DFT results

[r²SCAN+rVV10] 94.2SiO₂–5.8La₂O₃ glass (mol%) (remark: a learned potential made the glass): harmonic heat capacity (100 K) = 0.239 J/(g K), harmonic heat capacity (150 K) = 0.366 J/(g K), harmonic heat capacity (200 K) = 0.471 J/(g K), harmonic heat capacity (250 K) = 0.559 J/(g K), harmonic heat capacity (300 K) = 0.632 J/(g K), harmonic heat capacity (400 K) = 0.744 J/(g K)
[r²SCAN+rVV10] 24.2Al₂O₃–39.8SnO₂–36ZnO glass (mol%) (remark: a learned potential made the glass): harmonic heat capacity (100 K) = 0.192 J/(g K), harmonic heat capacity (150 K) = 0.294 J/(g K), harmonic heat capacity (200 K) = 0.379 J/(g K), harmonic heat capacity (250 K) = 0.445 J/(g K), harmonic heat capacity (300 K) = 0.494 J/(g K), harmonic heat capacity (400 K) = 0.560 J/(g K)
[r²SCAN+rVV10] 52.7Al₂O₃–24.4ZrO₂–15.3TiO₂–7.6HfO₂ glass (mol%) (remark: a learned potential made the glass): harmonic heat capacity (100 K) = 0.190 J/(g K), harmonic heat capacity (150 K) = 0.327 J/(g K), harmonic heat capacity (200 K) = 0.445 J/(g K), harmonic heat capacity (250 K) = 0.540 J/(g K), harmonic heat capacity (300 K) = 0.613 J/(g K), harmonic heat capacity (400 K) = 0.711 J/(g K)
[r²SCAN+rVV10] amorphous Sn66Ga34 oxide (remark: a learned potential made the glass): harmonic heat capacity (500 K) = 0.477 J/(g K), harmonic heat capacity (600 K) = 0.494 J/(g K)
[r²SCAN+rVV10] 56ZnO–44SnO₂ glass (mol%) (remark: a learned potential made the glass): harmonic heat capacity (500 K) = 0.492 J/(g K), harmonic heat capacity (600 K) = 0.507 J/(g K)
[r²SCAN+rVV10] amorphous Hf74Y15Ti11 oxide (remark: a learned potential made the glass): harmonic heat capacity (500 K) = 0.359 J/(g K), harmonic heat capacity (600 K) = 0.371 J/(g K)
[r²SCAN+rVV10] amorphous Si74Te26 oxide (remark: a learned potential made the glass): harmonic heat capacity (100 K) = 0.223 J/(g K), harmonic heat capacity (150 K) = 0.333 J/(g K), harmonic heat capacity (200 K) = 0.422 J/(g K), harmonic heat capacity (250 K) = 0.496 J/(g K), harmonic heat capacity (300 K) = 0.556 J/(g K), harmonic heat capacity (400 K) = 0.646 J/(g K)
[r²SCAN+rVV10] Si₀.₉₃Zr₀.₀₇O₁.₄₅₅N₀.₃₆₄ glass (remark: a learned potential made the glass; the cells have voids): harmonic heat capacity (100 K) = 0.226 J/(g K), harmonic heat capacity (150 K) = 0.368 J/(g K), harmonic heat capacity (200 K) = 0.490 J/(g K), harmonic heat capacity (250 K) = 0.594 J/(g K), harmonic heat capacity (300 K) = 0.682 J/(g K), harmonic heat capacity (400 K) = 0.815 J/(g K)
[r²SCAN+rVV10] Hf₀.₇₆Al₀.₁₄Si₀.₀₅Zr₀.₀₅O₁.₁₁N₀.₅₄₇ glass (remark: a learned potential made the glass): harmonic heat capacity (500 K) = 0.341 J/(g K), harmonic heat capacity (600 K) = 0.354 J/(g K)
[r²SCAN+rVV10] amorphous Hf90La10 oxide (remark: a learned potential made the glass): harmonic heat capacity (100 K) = 0.119 J/(g K), harmonic heat capacity (150 K) = 0.175 J/(g K), harmonic heat capacity (200 K) = 0.218 J/(g K), harmonic heat capacity (250 K) = 0.251 J/(g K), harmonic heat capacity (300 K) = 0.274 J/(g K), harmonic heat capacity (400 K) = 0.304 J/(g K)
[r²SCAN+rVV10] Sn₃₃.₃₃O₆₆.₆₇ glass (remark: a learned potential made the glass): harmonic heat capacity (100 K) = 0.154 J/(g K), harmonic heat capacity (150 K) = 0.231 J/(g K), harmonic heat capacity (200 K) = 0.292 J/(g K), harmonic heat capacity (250 K) = 0.338 J/(g K), harmonic heat capacity (300 K) = 0.372 J/(g K), harmonic heat capacity (400 K) = 0.416 J/(g K)
[r²SCAN+rVV10] 66.7Ta₂O₅–33.3PbO glass (mol%) (remark: a learned potential made the glass): harmonic heat capacity (100 K) = 0.129 J/(g K), harmonic heat capacity (150 K) = 0.181 J/(g K), harmonic heat capacity (200 K) = 0.220 J/(g K), harmonic heat capacity (250 K) = 0.250 J/(g K), harmonic heat capacity (300 K) = 0.272 J/(g K), harmonic heat capacity (400 K) = 0.302 J/(g K)
[r²SCAN+rVV10] 81SiO₂–12.5Li₂O–6.5Y₂O₃ glass (mol%) (remark: a learned potential made the glass): harmonic heat capacity (500 K) = 0.938 J/(g K), harmonic heat capacity (600 K) = 0.993 J/(g K)
[r2SCAN] glassy W₇₀Al₃₀ (remark: a learned potential made the glass; some cells are partly ordered): harmonic heat capacity (500 K) = 0.177 J/(g K), harmonic heat capacity (600 K) = 0.179 J/(g K)
[r²SCAN+rVV10] 66.7ZnO–11.1Ga₂O₃–22.2WO₃ glass (mol%) (remark: a learned potential made the glass): harmonic heat capacity (100 K) = 0.199 J/(g K), harmonic heat capacity (150 K) = 0.280 J/(g K), harmonic heat capacity (200 K) = 0.340 J/(g K), harmonic heat capacity (250 K) = 0.386 J/(g K), harmonic heat capacity (300 K) = 0.419 J/(g K), harmonic heat capacity (400 K) = 0.463 J/(g K)
[r²SCAN+rVV10] amorphous Ge25Se48Te27 (remark: a learned potential made the glass): harmonic heat capacity (500 K) = 0.270 J/(g K), harmonic heat capacity (600 K) = 0.272 J/(g K)